{"compound": "NbHSe2", "space_group": "R3m", "method": "r2SCAN+rVV10", "energy above the hull (EAH) [meV/atom]": 0.0, "E_coh [eV per atom]": 4.51, "calculated density [g/cc]": 6.16}
{"compound": "Ba4 Nb2 O9", "space_group": "P63/m, hexagonal", "system": "V_{O}, site 12i at 0.11 0.36 0.61", "method": "r2SCAN with HSE06 band edges", "remark": "further charges may be stable", "emission FWHM at 300 K for hole capture in charge state 0 [eV]": 0.58}